{"compound": "orthorhombic NbOF3", "space_group": "Cmcm, No. 63", "system": "hole carriers", "method": "HSE06 + spin-orbit coupling", "Seebeck coefficient (1e+18 cm⁻³ doping, 600 K) [μV/K]": 730, "Seebeck coefficient (1e+19 cm⁻³ doping, 600 K) [μV/K]": 531, "Seebeck coefficient (1e+20 cm⁻³ doping, 600 K) [μV/K]": 334, "Seebeck coefficient (1e+21 cm⁻³ doping, 600 K) [μV/K]": 145}
{"compound": "orthorhombic Ga2Te2S", "space_group": "Imm2, No. 44", "system": "conduction electrons", "method": "HSE06 + spin-orbit coupling", "Seebeck coefficient (1e+18 cm⁻³ doping, 600 K) [μV/K]": -562, "Seebeck coefficient (1e+19 cm⁻³ doping, 600 K) [μV/K]": -367, "Seebeck coefficient (1e+20 cm⁻³ doping, 600 K) [μV/K]": -197, "Seebeck coefficient (1e+21 cm⁻³ doping, 600 K) [μV/K]": -94}
{"compound": "monoclinic Ba2GaSnP", "space_group": "P21/m, No. 11", "system": "hole carriers", "method": "r2SCAN + spin-orbit coupling", "remark": "The undoped crystal's own electrons and holes change the coefficient by 10 μV/K or more up to 10¹⁹ per cm³ at 300 K, up to 10²⁰ at 600 K and up to 10²⁰ at 900 K, and the second set's often at heavier doping and lower temperature too. Those values hang on the gap, and on giving electrons and holes the same relaxation time. r2SCAN usually makes a gap too narrow. HSE06 gives these bands a gap of 0.25 eV", "Seebeck coefficient (1e+18 cm⁻³ doping, 600 K) [μV/K]": 37, "Seebeck coefficient (1e+19 cm⁻³ doping, 600 K) [μV/K]": 57, "Seebeck coefficient (1e+20 cm⁻³ doping, 600 K) [μV/K]": 106, "Seebeck coefficient (1e+21 cm⁻³ doping, 600 K) [μV/K]": 30}
{"compound": "tetragonal Ag2AlBSe4", "space_group": "I-4, No. 82", "system": "conduction electrons", "method": "HSE06 + spin-orbit coupling", "Seebeck coefficient (1e+18 cm⁻³ doping, 600 K) [μV/K]": -353, "Seebeck coefficient (1e+19 cm⁻³ doping, 600 K) [μV/K]": -170, "Seebeck coefficient (1e+20 cm⁻³ doping, 600 K) [μV/K]": -52}
{"compound": "monoclinic LiAsSe2", "space_group": "Cc, No. 9", "system": "conduction electrons", "method": "r2SCAN + spin-orbit coupling", "remark": "The undoped crystal's own electrons and holes change the coefficient by 10 μV/K or more up to 10¹⁸ per cm³ at 900 K, and the second set's often at heavier doping and lower temperature too. Those values hang on the gap, and on giving electrons and holes the same relaxation time. r2SCAN usually makes a gap too narrow. HSE06 gives these bands a gap of 1.21 eV", "Seebeck coefficient (1e+18 cm⁻³ doping, 600 K) [μV/K]": -590, "Seebeck coefficient (1e+19 cm⁻³ doping, 600 K) [μV/K]": -393, "Seebeck coefficient (1e+20 cm⁻³ doping, 600 K) [μV/K]": -199, "Seebeck coefficient (1e+21 cm⁻³ doping, 600 K) [μV/K]": -59}
{"compound": "monoclinic Ca6TeSe5", "space_group": "C2/m, No. 12", "system": "hole carriers", "method": "HSE06 + spin-orbit coupling", "Seebeck coefficient (1e+18 cm⁻³ doping, 600 K) [μV/K]": 568, "Seebeck coefficient (1e+19 cm⁻³ doping, 600 K) [μV/K]": 371, "Seebeck coefficient (1e+20 cm⁻³ doping, 600 K) [μV/K]": 185, "Seebeck coefficient (1e+21 cm⁻³ doping, 600 K) [μV/K]": 58}
{"compound": "orthorhombic BiSbS3", "space_group": "Pnma, No. 62", "system": "hole carriers", "method": "HSE06 + spin-orbit coupling", "Seebeck coefficient (1e+18 cm⁻³ doping, 600 K) [μV/K]": 722, "Seebeck coefficient (1e+19 cm⁻³ doping, 600 K) [μV/K]": 524, "Seebeck coefficient (1e+20 cm⁻³ doping, 600 K) [μV/K]": 326, "Seebeck coefficient (1e+21 cm⁻³ doping, 600 K) [μV/K]": 139}
{"compound": "orthorhombic BiIn2S4", "space_group": "Imma, No. 74", "system": "conduction electrons", "method": "r2SCAN + spin-orbit coupling", "remark": "The undoped crystal's own electrons and holes change the coefficient by 10 μV/K or more up to 10²¹ per cm³ at 300 K, up to 10²¹ at 600 K and up to 10²¹ at 900 K, and the second set's often at heavier doping and lower temperature too. Those values hang on the overlap, and on giving electrons and holes the same relaxation time. r2SCAN can close a real gap. HSE06 gives these bands no gap", "Seebeck coefficient (1e+18 cm⁻³ doping, 600 K) [μV/K]": -6, "Seebeck coefficient (1e+19 cm⁻³ doping, 600 K) [μV/K]": -6, "Seebeck coefficient (1e+20 cm⁻³ doping, 600 K) [μV/K]": -6, "Seebeck coefficient (1e+21 cm⁻³ doping, 600 K) [μV/K]": -2}
{"compound": "tetragonal Zn2GeS4", "space_group": "I-42m, No. 121", "system": "conduction electrons", "method": "HSE06 + spin-orbit coupling", "Seebeck coefficient (1e+18 cm⁻³ doping, 600 K) [μV/K]": -519, "Seebeck coefficient (1e+19 cm⁻³ doping, 600 K) [μV/K]": -331, "Seebeck coefficient (1e+20 cm⁻³ doping, 600 K) [μV/K]": -196, "Seebeck coefficient (1e+21 cm⁻³ doping, 600 K) [μV/K]": -103}
{"compound": "triclinic TeSe", "space_group": "P1, No. 1", "system": "hole carriers", "method": "HSE06 + spin-orbit coupling", "Seebeck coefficient (1e+18 cm⁻³ doping, 600 K) [μV/K]": 594, "Seebeck coefficient (1e+19 cm⁻³ doping, 600 K) [μV/K]": 398, "Seebeck coefficient (1e+20 cm⁻³ doping, 600 K) [μV/K]": 223, "Seebeck coefficient (1e+21 cm⁻³ doping, 600 K) [μV/K]": 81}
{"compound": "NaBN2H6", "space_group": "P21/c", "system": "holes", "method": "r2SCAN + spin-orbit coupling", "remark": "The holes are so heavy that they may hop rather than move in bands, which the calculation assumes", "Seebeck coefficient (1e+18 cm⁻³ doping, 600 K) [μV/K]": 810, "Seebeck coefficient (1e+19 cm⁻³ doping, 600 K) [μV/K]": 612, "Seebeck coefficient (1e+20 cm⁻³ doping, 600 K) [μV/K]": 413, "Seebeck coefficient (1e+21 cm⁻³ doping, 600 K) [μV/K]": 210}
{"compound": "monoclinic BaTi2O5", "space_group": "C2, No. 5", "system": "conduction electrons", "method": "r2SCAN + spin-orbit coupling", "Seebeck coefficient (1e+18 cm⁻³ doping, 600 K) [μV/K]": -621, "Seebeck coefficient (1e+19 cm⁻³ doping, 600 K) [μV/K]": -424, "Seebeck coefficient (1e+20 cm⁻³ doping, 600 K) [μV/K]": -231, "Seebeck coefficient (1e+21 cm⁻³ doping, 600 K) [μV/K]": -78}